Calculated properties

With r2SCAN meta-GGA, we obtain for NaAlO2 (space group Cm) a self-trapped hole (STH) binding energy of 1.12 eV and a self-trapped hole (STH) level above E<sub>v</sub> of 2.37 eV. Calculations on Ge<sub>2</sub>ClF<sub>3</sub> (space group P2<sub>1</sub>2<sub>1</sub>2<sub>1</sub>) with r2SCAN+rVV10 yield a self-trapped hole (STH) binding energy of 1.26 eV and a self-trapped hole (STH) level above E<sub>v</sub> of 3.20 eV.